Computed values

PBEsol+SOC gives NiB2O4 (C2/c) (remark: not the ground state) a largest spin moment on one atom of 1.586 μB and a largest orbital moment on one atom, in size of 0.142 μB. r²SCANh predicts that EuFCl (P4/nmm) (-1% uniaxial strain along [001]) has a largest spin moment on one atom of 6.624 μB. DFT-PBEsol predicts that the (10-10) surface of Nb2Cu3Al (P63/mmc) (4.3 Å film) (remark: doubtful: a missing or small moment may come from starting with too little spin, or none) has a largest spin moment on one atom of 0.000 μB. DFT (r2SCAN) predicts that neutral H in an interstitial position in MgZrGe2O7 (No. 5) (33-atom supercell) (remark: doubtful: two programs disagree under PBEsol) has a largest spin moment on one atom of 0.649 μB. DD-r²SCANH predicts that Cs2KMoBr4Cl2 (No. 139) has a largest spin moment on one atom of 2.590 μB. LAK gives Li3IrO4 (No. 2) a largest spin moment on one atom of 1.224 μB. HSE12s gives chromium diarsenide (CrAs2) (No. 58) (ferromagnetic alignment) a largest spin moment on one atom of 3.229 μB. hybrid DFT (HSE06) gives Nb4CrN5(100) surface (No. 87) (film thickness 6.9 Å) (remark: doubtful: the result may have an error that comes from the set-up or the analysis) a largest spin moment on one atom of 2.982 μB.